Calculated properties

| formula | space group | method | result |
|---|---|---|---|
| K2YbBe2F8 | R-3m | r²SCAN | nearest neighbours (Be–F) 1.52 Å; nearest neighbours (Yb–F) 2.43 Å; nearest neighbours (K–F) 2.49 Å |
| Na2TlHoBr6 | R3 | r²SCAN+rVV10 | nearest neighbours (Ho–Br) 2.78 Å; nearest neighbours (Na–Br) 2.88 Å; nearest neighbours (Tl–Br) 3.18 Å |
| LiTlPbCl4 | P21/m, No. 11 | r²SCAN+rVV10 | nearest neighbours (Li–Cl) 2.29 Å; nearest neighbours (Pb–Cl) 2.90 Å; nearest neighbours (Tl–Cl) 3.09 Å |
| iron | R-3m, No. 166 | r²SCAN | nearest neighbours (Fe–Fe) 2.54 Å |
| RbAcSe2 | R-3m, No. 166 | r²SCAN+rVV10 | nearest neighbours (Ac–Se) 3.13 Å; nearest neighbours (Rb–Se) 3.49 Å |
| RbZnIBr2 | P21/m | r²SCAN+rVV10 | nearest neighbours (Zn–Br) 2.34 Å; nearest neighbours (Zn–I) 2.55 Å; nearest neighbours (Rb–Br) 3.47 Å |
| Ti2MnPtSb2 | R3m, No. 160 | r²SCAN | nearest neighbours (Ti–Mn) 2.57 Å; nearest neighbours (Mn–Sb) 2.58 Å; nearest neighbours (Ti–Pt) 2.66 Å |
| K3GaSe3 | C2/m, No. 12 | r²SCAN+rVV10 | nearest neighbours (Ga–Se) 2.36 Å; nearest neighbours (K–Se) 3.12 Å |
| YMg9Zn2 | I41/amd, No. 141 | r²SCAN | nearest neighbours (Mg–Zn) 2.83 Å; nearest neighbours (Mg–Mg) 2.88 Å; nearest neighbours (Y–Mg) 3.58 Å |
| CaAgF4 | I4/mcm, No. 140 | r²SCAN | nearest neighbours (Ag–F) 2.10 Å; nearest neighbours (Ca–F) 2.36 Å |
| PbHgI2 | R3m, No. 160 | r²SCAN+rVV10 | nearest neighbours (Pb–I) 3.23 Å; nearest neighbours (Hg–I) 3.85 Å |
| MgZrSb | I4/mmm, No. 139 | r²SCAN | nearest neighbours (Mg–Sb) 2.89 Å; nearest neighbours (Zr–Sb) 3.05 Å |
| Mg2PtAl6 | P-3m1 | r²SCAN | nearest neighbours (Pt–Al) 2.58 Å; nearest neighbours (Mg–Al) 3.02 Å |
| YAgAu2Al2 | P-3m1, No. 164 | r²SCAN | nearest neighbours (Au–Al) 2.57 Å; nearest neighbours (Ag–Al) 2.81 Å; nearest neighbours (Y–Au) 3.12 Å |
| YSc5P6 | C2/m, No. 12 | r²SCAN | nearest neighbours (Sc–P) 2.63 Å; nearest neighbours (Y–P) 2.76 Å |
| Rh3Zn2Ge2 | R-3m, No. 166 | r²SCAN | nearest neighbours (Rh–Ge) 2.44 Å; nearest neighbours (Rh–Zn) 2.57 Å |
| Zr2TaC2 | C2/c, No. 15 | r²SCAN | nearest neighbours (Ta–C) 2.13 Å; nearest neighbours (Zr–C) 2.30 Å |
| 1T-palladium ditelluride | - | r²SCAN+rVV10 | nearest neighbours (Pd–Te) 2.71 Å |
| Zr5CoBi3 | P63/mcm | r²SCAN | nearest neighbours (Zr–Co) 2.60 Å; nearest neighbours (Zr–Zr) 2.94 Å; nearest neighbours (Zr–Bi) 3.02 Å |
| Sr2MnFeO6 | Fm-3m, No. 225 | r²SCAN+U | nearest neighbours (Mn–O) 1.91 Å; nearest neighbours (Fe–O) 1.94 Å; nearest neighbours (Sr–O) 2.72 Å |
| Rh8InSb2 | Immm | r²SCAN | nearest neighbours (Rh–Sb) 2.65 Å; nearest neighbours (Rh–Rh) 2.72 Å; nearest neighbours (Rh–In) 2.75 Å |
| FeNi5Al4 | P4/mmm, No. 123 | r²SCAN | nearest neighbours (Fe–Ni) 2.47 Å; nearest neighbours (Ni–Al) 2.48 Å |
| Sr5As2OSe | Cmc21 | r²SCAN+rVV10 | nearest neighbours (Sr–O) 2.32 Å; nearest neighbours (Sr–Se) 3.01 Å; nearest neighbours (Sr–As) 3.17 Å |
| W3Al8 | C2/m, No. 12 | r²SCAN | nearest neighbours (W–Al) 2.56 Å; nearest neighbours (Al–Al) 2.65 Å |
| YAg6F12 | R-3 | r²SCAN | nearest neighbours (Y–F) 2.17 Å; nearest neighbours (Ag–F) 2.19 Å |
| K3Pr2SmSe6 | C2/m, No. 12 | r²SCAN+rVV10 | nearest neighbours (Sm–Se) 2.94 Å; nearest neighbours (Pr–Se) 2.99 Å; nearest neighbours (K–Se) 3.28 Å |
| Sr2Rh3CuBi4 | P-4m2, No. 115 | r²SCAN+rVV10 | nearest neighbours (Rh–Bi) 2.66 Å; nearest neighbours (Cu–Bi) 2.72 Å; nearest neighbours (Sr–Rh) 3.50 Å |
| K2SmHoTe4 | P2/m | r²SCAN+rVV10 | nearest neighbours (Ho–Te) 3.08 Å; nearest neighbours (Sm–Te) 3.13 Å; nearest neighbours (K–Te) 3.46 Å |
| Li7MoO6 | P1 | r²SCAN+U | nearest neighbours (Li–O) 1.84 Å; nearest neighbours (Mo–O) 1.91 Å |
| BaRhAl2 | Cmcm, No. 63 | r²SCAN | nearest neighbours (Rh–Al) 2.54 Å; nearest neighbours (Ba–Rh) 3.13 Å |
| HfVB4 | P6/mmm | r²SCAN | nearest neighbours (B–B) 1.77 Å; nearest neighbours (V–B) 2.32 Å; nearest neighbours (Hf–B) 2.49 Å |
| CaRh4P3 | P4/mmm | r²SCAN | nearest neighbours (Rh–P) 2.34 Å; nearest neighbours (Ca–P) 3.04 Å |